Calculated properties

crystal	space group	functional	result
Cs3Nb2AsSe11	Cc	LAK	cell volume V (Z = 4) 2297 Å³
CdFe$_2$S$_4$ (cadmium iron sulfide)	I-4, tetragonal	r²SCAN+rVV10	conventional cell volume (14 atoms) 307.3 Å³; volume per atom 21.95 Å³